Calculated properties

- Fe3Cl8 in C2/m: r2SCAN+U+rVV10 electron density of states mass 18 m_e, effective density of conduction states at 300 K 1.9e+21 per cm³, distance to the next conduction band of its spin 0.00 eV, hole density of states mass 19 m_e, effective density of valence states at 300 K 2e+21 per cm³, distance to the next valence band of its spin 0.30 eV
- amorphous Ta28.57O71.43, Na-on-Ta substitution (NaTa), average over sites: HSE (remark: this method missed its lab check; a learned potential made the glass) vertical level above valence band (charge -3 to -4) 3.77 eV, vertical level below conduction band (charge -3 to -4) 1.12 eV
- alpha-Ga2O3 in R-3c, at 600 K: r²SCAN lattice thermal conductivity 7.1 W/(m K), isotopically pure lattice thermal conductivity 7.1 W/(m K), lattice thermal conductivity in 100 nm grains 5.3 W/(m K), lattice thermal diffusivity 1.8 mm²/s, isochoric heat capacity 3.95 MJ/(m³ K), heat capacity weighted anharmonic linewidth percent of frequency 4.4
- Ca8As5Se in I-4: r2SCAN+rVV10 resistivity times mean free path along worst axis 47.7 ×10⁻¹⁶ Ω m²
- RhNi4Sc5 in P4/mmm: r²SCAN formation energy -0.58 eV per atom
- Bi2YO4Br in P4/mmm, at 600 kelvin: r²SCAN cubic forces at classical thermal displacements percent of harmonic 21, four phonon percent of heat carrying phonons scattering 18, tunnelling percent of conductivity 10
- Cs2PdBr2F2 in Pmm2: r2SCAN+rVV10 energy above hull 22 meV/atom, cohesive energy 3.41 eV/atom, density 4.48 g/cm³
- LiPb(11-20) [R-3m] on Mg2NF(001) [I4_1/amd]: r2SCAN+rVV10 (remark: this method failed a lab check: work of separation) work of separation 0.634 J/m²
- NbTiO4 in Cmmm: r2SCAN+U permittivity at 633 nm (ε1) 2.3, permittivity at 633 nm (ε2) 1.3
- MoVO5 in Cm: r2SCAN+U vibrational free energy (50 K) 75 meV/atom, vibrational free energy (100 K) 74 meV/atom, vibrational free energy (200 K) 66 meV/atom, vibrational free energy (298 K) 51 meV/atom, vibrational free energy (600 K) -29 meV/atom, vibrational free energy (1000 K) -189 meV/atom
- YZrAu2 in Amm2: r²SCAN states at Fermi level with spin-orbit coupling 0.68 per eV per atom
- Mo8NbTa3 in Immm: r²SCAN interband ε2 (3 eV) 24, interband ε2 (5 eV) 20
- RuBa3P3 in P1: r²SCAN theoretical band gap 0.00 eV
- Hf3GeN2 in P6_3/mmc: r²SCAN elastic constant (C11) 348 GPa, elastic constant (C12) 120 GPa, elastic constant (C13) 154 GPa, elastic constant (C33) 313 GPa, elastic constant (C44) 130 GPa
- AuZnBa6 in I4/mmm: GGA-PBEsol (remark: without LO-TO splitting) highest zone-center phonon 104 cm⁻¹
- NpSbBr6 in C2: r2SCAN+rVV10 field gradient Vzz (Sb) -0.83 ×10²¹ V/m², field gradient's asymmetry (Sb) 0.39, quadrupole coupling size (Sb) 10.9 MHz, highest NQR line (Sb) 3.17 MHz
- antiperovskite ZnCo3C: r²SCAN strongest Raman line efficiency 0 ×10⁻⁹ per cm per sr, total Raman efficiency 0 ×10⁻⁹ per cm per sr
- AgRbB2Cl8 in R-3: r2SCAN+rVV10 electron mass (in the ab plane) 1.1 m_e, electron mass (along c) 1.4 m_e
- Na4SiO4 in P-1: a calculation of effective masses (r2SCAN on HSE06's structure, without spin-orbit coupling) distance from the electrons' edge to the other spin's 0.00 eV, electrons' distance to the next band at their edge 1.99 eV, holes' least distance to the next band, among the states near their edge 0.00 eV, hole mass in the lightest direction 16.60 mₑ, hole mass in the heaviest direction 29.62 mₑ, distance from the holes' edge to the other spin's 0.00 eV
- La7Ti8Sb8AsO48 in P1, (001) surface: r²SCAN surface energy 0.94 J/m²
- (001) Pt3Hf2 surface in I4/mmm, 21.8 Å thick film: r2SCAN+D3(BJ) surface energy 2.62 J/m²
- (11-21) CuScSi surface in P-62m: r²SCAN surface energy 1.61 J/m²
- Sn3PbSe4 in Cmmm, Mössbauer signal from 119Sn nuclei: r2SCAN+rVV10 mean isomer shift against CaSnO3 or SnO2 3.72 mm/s
- Pr4Si3S12 in R3c: r²SCAN static dielectric constant 22.2